When Zr4Se2Te3S3 [Cm, monoclinic] is calculated with rVV10, the unit cell volume is 666.4 Å³ and the number of atoms in the cell is 24. When Re4TiN3 [P-6m2, hexagonal] is calculated with r2SCAN, the volume of the unit cell is 87.52 Å³ and the number of atoms in the cell is 8. When HfUCsTe5 [Pmma, orthorhombic] is calculated with PBEsol, the cell volume V (Z = 2) is 527.5 Å³ and the volume per atom is 32.97 Å³. We ran r2SCAN on K2SrSn4 [P21/m] and found that its unit-cell volume is 531.6 Å³ and its number of atoms in the cell is 14. We ran PET-OMAD-S (machine-learned potential) on SnCsSb [P3m1, trigonal] (remark: doubtful: it relaxed to a cell whose proportions differ from the given one's by over 8%) and found that its unit cell volume is 119.1 Å³, its number of atoms in the cell is 3 and its volume per atom is 39.69 Å³. We ran PBE on Mg3SSe2 [P3m1, trigonal] and found that its unit-cell volume (Z = 1) is 153.4 Å³. We ran r2SCAN on TaBiSr2O6 [Fm-3m, cubic] and found that its unit cell volume is 615.3 Å³, its number of formula units Z is 4 and its volume per atom is 15.38 Å³. We ran r2SCAN on CuNi9Fe2 [P4/mmm, tetragonal] and found that its unit cell volume is 129.2 Å³ and its number of atoms in the cell is 12. When AlGa3Mg2O8 [R-3m, rhombohedral] is calculated with SevenNet-l3i5+D3(BJ) (machine-learned potential), the unit cell volume (hexagonal axes) is 433.6 Å³ and the number of formula units Z is 3. We ran HSE06 on Ba2CaS3 [Immm] and found that its unit-cell volume is 355.6 Å³, its number of formula units Z is 2 and its volume per atom is 29.64 Å³. When Pd2Co2GeSi [P-6m2] is calculated with PBEsol (remark: not the ground state), the cell volume V is 75.99 Å³, the number of formula units Z is 1 and the volume per atom is 12.67 Å³. We ran PBEsol on HfMgF6 [Fm-3m, cubic] and found that its cell volume (32 atoms) is 504.5 Å³ and its volume per atom is 15.76 Å³. We ran r2SCAN+rVV10 on VSiTe3 [P-1, triclinic] and found that its unit cell volume (Z = 2) is 275.6 Å³. When MnGeP2 chalcopyrite is calculated with HSE06, the cell volume V is 338.1 Å³ and the number of atoms in the cell is 16. We ran BEEF-vdW on In6SbAs5 [Cm, monoclinic] and found that its unit cell volume is 769.8 Å³, its number of atoms in the cell is 24 and its volume per atom is 32.08 Å³. We ran PBEsol+U on MnKCl3 [Pm-3m, cubic] and found that its unit cell volume (Z = 1) is 125.7 Å³. We ran r2SCAN+rVV10 on Al3Ag2Li3Se6Br2 [I-43m, cubic] and found that its unit cell volume (64 atoms) is 1542 Å³. We ran r2SCAN+rVV10 on IrBaSi [P4/nmm, tetragonal] and found that its unit cell volume is 165.5 Å³ and its number of formula units Z is 2. When scheelite-type ReNaO4 is calculated with r2SCAN, the unit-cell volume (24 atoms) is 330.7 Å³. When MoNa3N3 [Cc, monoclinic] is calculated with r2SCAN, the volume of the conventional unit cell (56 atoms) is 842.8 Å³ and the volume per atom is 15.05 Å³. When ordered Hf0.5Ti0.5O2 [I41md, tetragonal] is calculated with LDA, the cell volume (24 atoms) is 265.8 Å³. When BaI2 [I4/mmm, tetragonal] is calculated with HSE06+D3, the volume of the unit cell is 281.5 Å³, the number of atoms in the cell is 6 and the volume per atom is 46.92 Å³. When BaSbAs [Amm2, orthorhombic] is calculated with HSEsol, the unit-cell volume (Z = 4) is 377.2 Å³ and the volume per atom is 31.44 Å³. When AlSc2 [P63/mmc, hexagonal] is calculated with SCAN, the unit-cell volume is 127.2 Å³ and the number of atoms in the cell is 6.